{"formula": "Hg1 O6 Sn1 Te1", "sg": "P-31c, no. 163", "xc": "r2SCAN", "in-plane (ab) electron effective mass [m_e]": 0.22, "electron effective mass along the c axis [m_e]": 0.23}
{"formula": "Cs1 H2 I4 K1", "sg": "I422, no. 97", "case": "pressure: 2 GPa", "xc": "CHGNet 0.3.0 (machine-learned potential)", "softest optical mode frequency at q = 0 (negative if unstable) [cm^-1]": -1017}
{"formula": "MoMn8Ru3", "sg": "P3m1", "xc": "r2SCAN", "remark": "metallic, and in good metals electrons carry most of the heat", "bulk modulus divided by modulus of rigidity": 1.37, "longitudinal sound velocity [km s⁻¹]": 5.43, "transverse speed of sound [km s⁻¹]": 3.30, "average elastic wave velocity vm [km s⁻¹]": 3.65, "Debye temperature θD [K]": 463, "amorphous limit of the lattice thermal conductivity [W/m·K]": 1.2}
{"formula": "Fe1 Zn1 Zr6", "sg": "I4/mmm, no. 139", "xc": "r2SCAN", "remark": "metallic, and in good metals electrons carry most of the heat", "bulk modulus divided by modulus of rigidity": 2.39, "longitudinal sound velocity [km s⁻¹]": 4.82, "transverse speed of sound [km s⁻¹]": 2.50, "average elastic wave velocity vm [km s⁻¹]": 2.79, "Debye temperature θD [K]": 304, "amorphous limit of the lattice thermal conductivity [W/m·K]": 0.73}
{"formula": "W₂B (ditungsten boride)", "sg": "I4/mcm, no. 140", "case": "rhenium dopant on a tungsten site (ReW), site fraction 1/16", "xc": "optB88-vdW", "remark": "doubtful: it includes the strain energy of another functional's geometry", "substitution energy E_sub [eV]": 0.1}
{"formula": "Cs2 O6 Pu1 Rb2", "sg": "C2/m, no. 12", "xc": "r2SCAN shifted to the HSE06 gap", "calculated onset–gap separation (E_onset − E_gap) [eV]": 1.18, "threshold energy for direct absorption of 10 per micrometer [eV]": 3.92, "direct contribution to the absorption coefficient at 589 nm [per μm]": 0.00, "η_max of an ideal 0.5 μm thick solar cell (direct transitions only) [%]": 1.4}
{"formula": "B2 Pt5 (110) surface", "sg": "C2/c, no. 15", "case": "film thickness 9.0 Å", "xc": "LDA", "remark": "doubtful: it includes the strain energy of another functional's geometry", "surface energy per unit area [J/m²]": 2.2}
{"formula": "At3 Cl3 Zr2", "sg": "Amm2, no. 38", "xc": "r2SCAN+rVV10", "valence-band separation Ev1 − Ev2 [eV]": 1.91}